## S4 Ta1 W1 [No. 59]
r2SCAN+D3(BJ) results
volume of the conventional unit cell: 224.2 Å³
number of atoms in the cell: 12
volume per atom: 18.69 Å³